DFT results

r2SCAN+rVV10 predicts that Hg1 I4 In2 Sn1 (space group C2/m) has an electrons per atom (filled shells, Hg 5d) of 10, a band centre from the valence band top (filled shells, Hg 5d) of -6.33 eV, an electrons per atom (filled shells, In 5s) of 1.9, a band centre from the valence band top (filled shells, In 5s) of -3.48 eV, an electrons per atom (filled shells, In 5p) of 1.2 and an electrons per atom (filled shells, Sn 5s) of 2.0.
r²SCAN gives Ti2PdCu (space group P4/mmm) a colour CIELAB (L*) of 75, a colour CIELAB (a*) of 2, a colour CIELAB (b*) of 2 and a colour CIELAB (C*) of 3.
r2SCAN+rVV10 gives H4 I3 In1 N1 (space group Pmm2) a states at the Fermi level of 0.11 per eV per atom.
r²SCAN gives Cu1 Ga1 Ti2 (space group P4/mmm) a mean interband ε2 from 800 to 2500 nm of 27.
r2SCAN+rVV10 gives Br2 Cs2 I4 Ta1 (space group C2/m) a net moment of 0.00 μB per atom.
r2SCAN+rVV10 with HSE06 band edges gives beryllium replacing molybdenum in molybdenite (MoS₂) (space group P6₃/mmc) (optimal growth conditions for forming the defect) (remark: further charges may be stable) a formation energy with Fermi level in mid gap of 3.97 eV.
r2SCAN+rVV10 gives Li2Hf(OH)6 (space group R-3) an energy of formation of -1.84 eV per atom.
r²SCAN predicts that Al13 Mg16 (space group I4̄3m) has a bulk modulus of 54 GPa.
r²SCAN predicts that Ca1 P1 Pt1 (space group I4₁md) has a colour CIELAB (L*) of 72, a colour CIELAB (a*) of 3, a colour CIELAB (b*) of 7 and a colour CIELAB (C*) of 8.
r2SCAN+rVV10 shifted to the HSE06 gap predicts that ordered InSe₀.₅S₀.₅ (space group P3m1) has a refractive index at 589 nm (across c) of 3.29 and a refractive index at 589 nm (along c) of 3.31.
r²SCAN predicts that Sr2Pt4GeAs3 (space group P-4m2) has a states at Fermi level with spin-orbit coupling of 0.51 per eV per atom.
r²SCAN gives the N 1s photoelectron line of Hf3 N1 Zn3 (space group Fd3̄m) (reference: TiN, in space group 225) a binding energy from the Fermi level of 397.26 eV, a binding energy shift of 0.09 eV, an initial state part of the shift of -0.03 eV and a screening part of the shift of 0.11 eV.